{"compound": "Ba₄MgSi₂N₆", "space_group": "Fddd", "method": "diffusion Monte Carlo on cohesion (with LDA's fixed nodes)", "DMC atomization energy per atom [eV atom⁻¹]": 4.75}
{"compound": "(ClOF₃)(ClF₃)", "space_group": "P2₁2₁2₁", "method": "diffusion Monte Carlo on cohesion (with LDA's fixed nodes)", "DMC atomization energy per atom [eV atom⁻¹]": 1.52}